Simulation summary

CuTi2O5 [C2/c] was studied in r²SCAN and HSE06, where its strongest infrared line equals 428 cm-1, its strongest infrared line's intensity equals 2133 km/mol, its total infrared intensity equals 12695 km/mol and its highest polar longitudinal frequency equals 933 cm-1.
Ag$_2$TiTeO$_6$ [#146] was studied in r2SCAN meta-GGA, where its strongest infrared line equals 483 cm-1, its strongest infrared line's intensity equals 2222 km/mol, its total infrared intensity equals 8244 km/mol and its highest polar longitudinal frequency equals 688 cm-1.
LaMoO4F [C2/m] was studied in r2SCAN meta-GGA, where its strongest infrared line equals 772 cm-1, its strongest infrared line's intensity equals 1369 km/mol, its total infrared intensity equals 5365 km/mol and its highest polar longitudinal frequency equals 990 cm-1.
Co(CH$_4$N$_2$S)$_2$(SCN)$_2$ [#2] was studied in r²SCAN+rVV10 and HSE06, where its strongest infrared line equals 3383 cm-1, its strongest infrared line's intensity equals 4201 km/mol, its total infrared intensity equals 17348 km/mol and its highest polar longitudinal frequency equals 3553 cm-1.
Within r2SCAN meta-GGA, Ag2GeSiS4 [Pmn21] is found to have a strongest infrared line of 505 cm-1, a strongest infrared line's intensity of 1277 km/mol, a total infrared intensity of 3807 km/mol and a highest polar longitudinal frequency of 548 cm-1.
Within r²SCAN+rVV10 and r²SCAN, BaBAsS4 [Pnma] is found to have a strongest infrared line of 824 cm-1, a strongest infrared line's intensity of 1114 km/mol, a total infrared intensity of 2745 km/mol and a highest polar longitudinal frequency of 955 cm-1.
Within r2SCAN meta-GGA, double perovskite Ba$_2$ScSbO$_6$ is found to have a strongest infrared line of 274 cm-1, a strongest infrared line's intensity of 5318 km/mol, a total infrared intensity of 9661 km/mol and a highest polar longitudinal frequency of 704 cm-1.
FeSb$_2$F$_{12}$ [#2] was studied in r²SCAN+U+rVV10 and HSE06, where its strongest infrared line equals 583 cm-1, its strongest infrared line's intensity equals 416 km/mol, its total infrared intensity equals 2938 km/mol and its highest polar longitudinal frequency equals 723 cm-1.
SrY$_2$PdO$_5$ [#127] was studied in r2SCAN meta-GGA, where its strongest infrared line equals 633 cm-1, its strongest infrared line's intensity equals 1507 km/mol, its total infrared intensity equals 7170 km/mol and its highest polar longitudinal frequency equals 747 cm-1.
Cs4Fe2O5 [C2/c] was studied in r²SCAN+U and HSE06, where its strongest infrared line equals 628 cm-1, its strongest infrared line's intensity equals 1245 km/mol, its total infrared intensity equals 5097 km/mol and its highest polar longitudinal frequency equals 735 cm-1.
Within r2SCAN meta-GGA, LaGeBO$_5$ [#144] is found to have a strongest infrared line of 721 cm-1, a strongest infrared line's intensity of 998 km/mol, a total infrared intensity of 6667 km/mol and a highest polar longitudinal frequency of 1104 cm-1.
Within r2SCAN meta-GGA, HoScS$_3$ [#62] is found to have a strongest infrared line of 240 cm-1, a strongest infrared line's intensity of 674 km/mol, a total infrared intensity of 3583 km/mol and a highest polar longitudinal frequency of 404 cm-1.
Ti$_2$O(PO$_4$)$_2$ [#2] was studied in r2SCAN meta-GGA, where its strongest infrared line equals 929 cm-1, its strongest infrared line's intensity equals 3844 km/mol, its total infrared intensity equals 19066 km/mol and its highest polar longitudinal frequency equals 1229 cm-1.
Na$_5$MnO$_4$ [#31] was studied in r²SCAN+U and HSE06, where its strongest infrared line equals 516 cm-1, its strongest infrared line's intensity equals 869 km/mol, its total infrared intensity equals 3709 km/mol and its highest polar longitudinal frequency equals 634 cm-1.
Cs$_3$PO$_4$ [#62] was studied in r2SCAN meta-GGA, where its strongest infrared line equals 986 cm-1, its strongest infrared line's intensity equals 876 km/mol, its total infrared intensity equals 3663 km/mol and its highest polar longitudinal frequency equals 1034 cm-1.
Within r2SCAN meta-GGA, K2InCl5·H2O [Pnma] is found to have a strongest infrared line of 3468 cm-1, a strongest infrared line's intensity of 2718 km/mol, a total infrared intensity of 5704 km/mol and a highest polar longitudinal frequency of 3498 cm-1.